r2SCAN gives Zr3Os (space group I-42m) a magnetic moment of 0.00 μB/formula unit.
r2SCAN+rVV10 gives CsTh2As3 (space group P-3m1) a total magnetic moment per formula unit of 0.00 μB.